{"compound": "L12 VPd₃", "system": "+2.25% axial strain along [111] at fixed cross-section", "method": "DFT-r2SCAN", "remark": "not the ground state", "density of states within about 0.2 eV of the Fermi level [states/eV per atom]": 0.882, "mean Fermi velocity [10⁵ m/s]": 2.961, "spin polarisation near the Fermi level [%]": 55.35, "largest spin moment on one atom [μB]": 1.805, "uniaxial stress, positive in tension [GPa]": 6.573}
{"compound": "Pd2C", "space_group": "I4/mcm", "method": "mBEEF", "remark": "doubtful", "density of states within about 0.2 eV of the Fermi level [states/eV per atom]": 0.461}
{"compound": "face-centered cubic metallic rhodium", "system": "(110)-plane biaxial strain: +2%, cell clamped out of plane", "method": "AM05", "density of states within about 0.2 eV of the Fermi level [states/eV per atom]": 1.379, "mean Fermi velocity [10⁵ m/s]": 5.835, "energy relative to the unstrained cell [meV/atom]": 22.06, "mean in-plane stress, positive in tension [GPa]": 12.93}
{"compound": "Nb2W2MoC5", "space_group": "P3m1", "method": "DFT-HSE06", "density of states within about 0.2 eV of the Fermi level [states/eV per atom]": 0.326}
{"compound": "YZrF₆", "space_group": "Fm3̄m", "system": "+1.5% uniaxial deformation along [110]", "method": "DFT-r2SCAN", "density of states within about 0.2 eV of the Fermi level [states/eV per atom]": 0.971, "energy relative to the unstrained cell [meV/atom]": -0.157, "uniaxial stress, positive in tension [GPa]": -0.110}
{"compound": "rutile VO2", "space_group": "P42/mnm", "system": "+1.12% shear strain between [110] and [001]", "method": "DFT-r2SCAN", "density of states within about 0.2 eV of the Fermi level [states/eV per atom]": 0.457, "spin polarisation near the Fermi level [%]": 100, "largest spin moment on one atom [μB]": 0.960, "energy relative to the unstrained cell [meV/atom]": 0.503, "shear stress [GPa]": 1.464}
{"compound": "NbSi", "space_group": "P2₁3", "method": "vdW-DF-cx", "density of states within about 0.2 eV of the Fermi level [states/eV per atom]": 0.519}
{"compound": "BaPtGe₃", "space_group": "I4mm", "method": "DFT (LDA)", "density of states within about 0.2 eV of the Fermi level [states/eV per atom]": 0.320}